1. Ga3Fe (P4_2/mnm): r2SCAN meta-GGA band edge's slope at 300 K (valence edge at a fixed lattice) 0.18 meV/K, band edge's zero point shift (valence edge at a fixed lattice) 39 meV, band edge's shift at 300 K (valence edge at a fixed lattice) 74 meV
2. Zr3Lu4O12 (P1): r2SCAN meta-GGA band edge's slope at 300 K (conduction edge at a fixed lattice) -0.43 meV/K, band edge's zero point shift (conduction edge at a fixed lattice) -386 meV, band edge's shift at 300 K (conduction edge at a fixed lattice) -453 meV
3. Y6MoO12 (R-3): r2SCAN meta-GGA band edge's slope at 300 K (conduction edge at a fixed lattice) -0.40 meV/K, band edge's zero point shift (conduction edge at a fixed lattice) -516 meV, band edge's shift at 300 K (conduction edge at a fixed lattice) -590 meV
4. chalcopyrite AlCuTe2: r2SCAN meta-GGA band edge's slope at 300 K (valence edge at a fixed lattice) 0.01 meV/K, band edge's zero point shift (valence edge at a fixed lattice) 11 meV, band edge's shift at 300 K (valence edge at a fixed lattice) 10 meV
5. β-NaFeO2-type InLiS2: r2SCAN meta-GGA band edge's slope at 300 K (conduction edge at a fixed lattice) -0.41 meV/K, band edge's zero point shift (conduction edge at a fixed lattice) -78 meV, band edge's shift at 300 K (conduction edge at a fixed lattice) -165 meV
6. GaAg2BS4 (I-4): r2SCAN meta-GGA band edge's slope at 300 K (conduction edge at a fixed lattice) -0.20 meV/K, band edge's zero point shift (conduction edge at a fixed lattice) -48 meV, band edge's shift at 300 K (conduction edge at a fixed lattice) -86 meV
7. BeAs2 (C2/c): r2SCAN meta-GGA band edge's slope at 300 K (valence edge at a fixed lattice) 0.11 meV/K, band edge's zero point shift (valence edge at a fixed lattice) 30 meV, band edge's shift at 300 K (valence edge at a fixed lattice) 52 meV
8. dehydroxylated pyrophyllite (Al2Si4O11) (P-1): r2SCAN meta-GGA band edge's slope at 300 K (valence edge at a fixed lattice) 0.75 meV/K, band edge's zero point shift (valence edge at a fixed lattice) 632 meV, band edge's shift at 300 K (valence edge at a fixed lattice) 744 meV
9. Zn7MgSe8 (F-43m): r2SCAN meta-GGA band edge's slope at 300 K (valence edge at a fixed lattice) 0.18 meV/K, band edge's zero point shift (valence edge at a fixed lattice) 42 meV, band edge's shift at 300 K (valence edge at a fixed lattice) 80 meV
10. Fr2PdCl6 (Fm-3m): r2SCAN meta-GGA band edge's slope at 300 K (conduction edge at a fixed lattice) -0.64 meV/K, band edge's zero point shift (conduction edge at a fixed lattice) -111 meV, band edge's shift at 300 K (conduction edge at a fixed lattice) -244 meV
11. FeAsTe (P21/c): r2SCAN meta-GGA band edge's slope at 300 K (valence edge at a fixed lattice) 0.16 meV/K, band edge's zero point shift (valence edge at a fixed lattice) 30 meV, band edge's shift at 300 K (valence edge at a fixed lattice) 59 meV